rVV10 predicts that tetragonal Ti$_2$VPtN (P4/mmm) (ε$_{biax}$ = -1.5% in the (110) plane) has a density of electronic states g(E) within roughly 0.2 eV on either side of the Fermi level of 0.705 states/eV per atom, a strain energy of 7.988 meV per atom and an average in-plane normal stress (+ tensile, − compressive) of -6.340 GPa.